DFT (r2SCAN) gives Sr₂CuUS₅ (#36) a Vzz(Cu) of -4.79 ×10²¹ V/m², a ηQ(Cu) of 0.93, a magnitude of e²qQ/h at the Cu site of 25.5 MHz and a highest Cu NQR frequency of 14.5 MHz.
DFT (r2SCAN) gives Y2RuGa6 (P-3m1) a Vzz(Y) of 4.82 ×10²¹ V/m², a ηQ(Y) of 0.00, a Vzz(Ru) of -5.96 ×10²¹ V/m², a ηQ(Ru) of 0.00, a magnitude of e²qQ/h at the Ru site of 66.2 MHz and a highest Ru NQR frequency of 19.9 MHz.
DFT (r2SCAN) predicts that TlInSiF6 (P3m1) has a Vzz(Tl) of 4.08 ×10²¹ V/m², a ηQ(Tl) of 0.00, a Vzz(In) of 1.09 ×10²¹ V/m², a ηQ(In) of 0.00, a magnitude of e²qQ/h at the In site of 20.3 MHz and a highest In NQR frequency of 3.38 MHz.
DFT (r2SCAN) gives AgBi₂F₁₁ (#72) a Vzz(Ag) of 4.31 ×10²¹ V/m², a ηQ(Ag) of 0.63, a Vzz(Bi) of 38.0 ×10²¹ V/m², a ηQ(Bi) of 0.06, a magnitude of e²qQ/h at the Bi site of 388 MHz and a highest Bi NQR frequency of 64.6 MHz.